Simulation summary

According to HSE03, HfTiGe2O8 in Cm has a cell volume of 276.8 Å³ and a number of formula units Z of 2.

According to PBEsol, Ga5InAsSb5 in Pmm2, No. 25 has a cell volume (Z = 1) of 341.1 Å³.

At the r2SCAN level, CdSn2Pb3Te6 in C2/m, No. 12 shows a cell volume of 788.6 Å³, a number of formula units Z of 2 and a volume per atom of 32.86 Å³.

At the PBE level, AlGaAs2 in C2, No. 5 shows a cell volume of 570.8 Å³ and a number of formula units Z of 6.

According to r2SCAN+rVV10, CuSe in P-3m1, No. 164 has a cell volume of 155.2 Å³ and a number of formula units Z of 4.

At the r2SCAN level, Ga4InN4Sb in Cm, No. 8 shows a cell volume of 295.2 Å³ and a number of formula units Z of 2.

At the AM05 level, CuNiTaSi2 in I-4m2, No. 119 shows a cell volume (10 atoms) of 128.1 Å³ and a volume per atom of 12.81 Å³.

At the r2SCAN+rVV10 level, Sn2Se3 in R-3m, No. 166 shows a cell volume (hexagonal axes) of 390.0 Å³, a number of atoms in the cell of 15 and a volume per atom of 26.00 Å³.

At the r2SCAN level, RuCo3Ni2Si4 in C2/m, No. 12 shows a cell volume (Z = 4) of 474.7 Å³.

According to PW91+U, Sn2ZnMgO6 in R3, No. 146 has a cell volume (hexagonal axes) of 346.9 Å³ and a number of atoms in the cell of 30.

According to r2SCAN, Ni7PdAu6Al2 in C2 has a cell volume of 438.5 Å³ and a number of atoms in the cell of 32.

According to PBEsol, ScAsO4 in P2_1/c, No. 14 has a cell volume (12 atoms) of 125.5 Å³.